DFT results

Crystal & Space group & System & Method & Result \\
\hline
aluminium thiophosphate & I222 & holes in the valence band & HSE06 + spin-orbit coupling & peak relaxation-time-normalized power factor at room temperature 11 ×10¹⁰ W/(m K² s); peak relaxation-time-normalized power factor at 600 K 24 ×10¹⁰ W/(m K² s); peak relaxation-time-normalized power factor at 900 K 31 ×10¹⁰ W/(m K² s) \\
Mg2CoSn & P63/mmc & +2% uniaxial strain along [11-20], other dimensions held & HSE06 hybrid DFT & wavenumber of the lowest-lying optical phonon at the Brillouin zone centre (negative if imaginary) 81.60 cm⁻¹ \\
NbFeRhPt & Pmmm & - & r2SCAN meta-GGA & ω$_p$ 4.40 eV; Fermi-surface rms average of v$_F$ 5.61 ×10⁵ m/s; ρ·λ 15.7 ×10⁻¹⁶ Ω m²; lowest plasma frequency ω$_p$ 4.27 eV; largest principal value of ω$_p$ 4.50 eV; ρλ product along the best axis 14.2 ×10⁻¹⁶ Ω m² \\
C$_{15}$H$_{16}$O$_5$ & P-1 & - & r²SCAN+rVV10 & energy above the hull (EAH) 173 meV atom⁻¹; cohesive energy (E$_{coh}$) 4.97 eV per atom; calculated density 1.48 g/cm^3 \\